First-principles data

DFT (r2SCAN) run on Zn₅Fe₃ (Cmmm) finished: total magnetic moment per atom = 0.91 Bohr magnetons per atom
DFT (r2SCAN) run on GaIr₃Mn₄ (Pmmm) finished: total magnetic moment per atom = 0.05 Bohr magnetons per atom
rev-vdW-DF2 run on chromium monogermanide (P2₁3), +1.5% isotropic strain within the (001) plane finished: total magnetic moment per atom = 0.51 Bohr magnetons per atom
DFT-PBEsol run on Mn3N2 (I4/mmm), -1.5% uniaxial strain along [001] (remark: not the ground state) finished: total magnetic moment per atom = 1.28 Bohr magnetons per atom
DFT (r2SCAN) run on Ni₃Mn (R3̄m) finished: total magnetic moment per atom = 1.38 Bohr magnetons per atom; vs experimental value: Ni3Mn (Cu3Au type, Pm-3m): saturation moment per atom 1.1 μB (0 K, ordered state)
r²SCAN+rVV10 run on Nb₃O₇F (Cmmm) finished: total magnetic moment per atom = 0.00 Bohr magnetons per atom
DFT (r2SCAN) run on HfGeS (P4/nmm) finished: total magnetic moment per atom = 0.00 Bohr magnetons per atom
r²SCAN+rVV10 run on CsCuPaTe3 (Cmcm) finished: total magnetic moment per atom = 0.00 Bohr magnetons per atom
DFT (r2SCAN) run on Sn₂Al₃FeY₃ (P6̄2m) finished: total magnetic moment per atom = 0.00 Bohr magnetons per atom
r²SCAN+rVV10 run on TlOsO3 (R-3) finished: total magnetic moment per atom = 0.00 Bohr magnetons per atom
hybrid DFT (HSE06) run on VTiS₂Se₂ (P3̄m1) finished: total magnetic moment per atom = 0.18 Bohr magnetons per atom
DFT (r2SCAN) run on HfZrO4 (P21/c) finished: total magnetic moment per atom = 0.00 Bohr magnetons per atom
DFT (r2SCAN) run on MoMn2C (Cmcm) finished: total magnetic moment per atom = 0.00 Bohr magnetons per atom
DFT (r2SCAN) run on austenitic GaMnNi₂ finished: total magnetic moment per atom = 1.19 Bohr magnetons per atom; vs experimental value: saturation moment per atom 1.04 μB (L21, spontaneous magnetisation at 4.2 or 5 K)
r²SCAN+rVV10 run on Zn3AlAs3 (P42/nmc) finished: total magnetic moment per atom = 0.00 Bohr magnetons per atom
MS-B86bl run on AuNi (R3̄m) finished: total magnetic moment per atom = 0.40 Bohr magnetons per atom
DFT (r2SCAN) run on V₉Ta₄ (R3̄m) finished: total magnetic moment per atom = 0.08 Bohr magnetons per atom
DFT (r2SCAN) run on VMn₃S₆ (R3) finished: total magnetic moment per atom = 1.40 Bohr magnetons per atom
r²SCAN+rVV10 run on Ca3Pa2PuAs6 (C2/m) finished: total magnetic moment per atom = 0.49 Bohr magnetons per atom
r²SCAN+rVV10 run on PaBi₂Na₂Se₆ (C2/m) finished: total magnetic moment per atom = 0.09 Bohr magnetons per atom
r²SCANh run on GaCu₇La₆O₁₄ (R3̄) finished: total magnetic moment per atom = 0.00 Bohr magnetons per atom
hybrid DFT (HSE06) run on Bi₂ZnNi₉ (P4/mmm) finished: total magnetic moment per atom = 0.26 Bohr magnetons per atom
DFT (r2SCAN) run on barium bismuth oxide (Pm) finished: total magnetic moment per atom = 0.00 Bohr magnetons per atom
DFT (r2SCAN) run on In2PuO6 (P42/mnm) finished: total magnetic moment per atom = 0.22 Bohr magnetons per atom
r²SCAN+U run on Co₃AgBa₂F₁₂ (C2/m) finished: total magnetic moment per atom = 0.11 Bohr magnetons per atom
r²SCAN+U run on Ta₂CrCa₂O₈ (P1̄) finished: total magnetic moment per atom = 0.00 Bohr magnetons per atom
r²SCAN+rVV10 run on NiSc₆Te₂ (P6̄2m) finished: total magnetic moment per atom = 0.07 Bohr magnetons per atom
DFT (r2SCAN) run on GeSi₃C₄ (Pmn2₁) finished: total magnetic moment per atom = 0.00 Bohr magnetons per atom
DFT (r2SCAN) run on Ni₅Eu (P6/mmm) finished: total magnetic moment per atom = 0.72 Bohr magnetons per atom
DFT (r2SCAN) run on BiBa₃O₆ (P2₁/c) finished: total magnetic moment per atom = 0.10 Bohr magnetons per atom
DFT (r2SCAN) run on Mo₆Nb₅Hf (P3̄m1) finished: total magnetic moment per atom = 0.00 Bohr magnetons per atom
DFT (r2SCAN) run on ScLa₂Si₂ (P4/mbm) (remark: the magnetic order is undecided) finished: total magnetic moment per atom = 0.09 Bohr magnetons per atom